First-principles data

formula	space group	system	functional	remark	work function [eV]
V6Ga2C	-	slab model of the (101) surface, about 9 Å thick (on the ordered crystal's own axes), with W for the outermost V	HSE	doubtful: this k-mesh is coarse for a metal	4.3
HfCo2B2	I4/mmm	(103) surface, no spin	r²SCAN	-	4.4
Ru4RhAl5	-	slab model of the (110) surface, about 9 Å thick ({310} on the underlying cubic axes)	r²SCAN	-	4.2
(10-11) rhombohedral LiSnS2 surface	R-3m, no. 166	-	r2SCAN+rVV10	-	4.2